Computed values

Na2Mn2SnS6 (C2/m) by DFT-HSE06 -> calculated minimum direct band gap 1.86 eV, calculated E_gap with SO coupling 1.82 eV
P-3m1 MgCl2(0001) on a C2/m As2Te3(001) substrate by r2SCAN+rVV10 with HSE06 band edges -> Ev(MgCl2) - Ev(As2Te3) -4.11 eV, Ec(MgCl2) - Ec(As2Te3) 2.22 eV
Al3CaGe2La2Pt (No. 38) by DFT-r2SCAN -> absolute value of the nuclear quadrupole coupling constant of lanthanum 15.8 MHz, highest NQR transition frequency for La 3.10 MHz, EFG tensor eigenvalue Vzz for Ge -14.7 ×10²¹ V/m², asymmetry parameter η of the Ge EFG tensor 0.27, absolute value of the nuclear quadrupole coupling constant of germanium 69.9 MHz, highest NQR transition frequency for Ge 11.6 MHz
rock-salt scandium monosulphide, under uniaxial strain of -2.25% in the [001] direction by optB86b-vdW -> softest optical mode frequency at q = 0 (negative if unstable) 312.7 cm-1